Computed values

PET-MAD-S 1.6 (machine-learned potential) gives SnBi2S2Te2 (I-4m2) a conventional cell volume of 417.1 Å³, a number of formula units Z of 2 and a volume per atom of 29.79 Å³.
PBEsol gives Ge1 Ir1 Sr2 (Amm2, orthorhombic) a conventional cell volume of 217.8 Å³, a number of formula units Z of 2 and a volume per atom of 27.22 Å³.
HSE06 gives Ag1 Ca2 Ir1 Rh1 (Cm, monoclinic) a conventional cell volume (Z = 2) of 214.1 Å³.
PBEsol gives C1 O2 (Ima2, orthorhombic) a conventional cell volume (Z = 8) of 222.0 Å³.
PET-MAD-S 1.6 (machine-learned potential) gives As1 N1 Pd1 (P2₁3, cubic) a conventional cell volume (12 atoms) of 162.7 Å³.
r2SCAN predicts that Cs2 Hf1 Te3 (C2/c, monoclinic) has a conventional cell volume (Z = 4) of 1094 Å³.
PBE+U predicts that Eu1 Pt1 Sb1 (Pnma, orthorhombic) has a conventional cell volume (Z = 4) of 291.2 Å³.
MACE-MPA-0+D3(BJ) (machine-learned potential) predicts that Ca1 O3 Zr1 (R3̄c, rhombohedral) has a conventional cell volume (hexagonal axes, Z = 6) of 401.2 Å³.
r2SCAN+rVV10 predicts that Ge1 Sb4 Se4 (P3̄m1, trigonal) has a conventional cell volume (9 atoms) of 244.7 Å³.
r2SCAN predicts that Be2 F8 K3 Na1 (P3̄m1, trigonal) has a conventional cell volume of 191.9 Å³ and a number of atoms in the cell of 14.
HSE06+D3 gives Br32 Ga8 Ge3 Pd1 (C2/m, monoclinic) a conventional cell volume (Z = 2) of 2721 Å³.
r2SCAN predicts that Co2 Cu3 Ni2 (C2/m, monoclinic) has a conventional cell volume of 154.5 Å³ and a number of formula units Z of 2.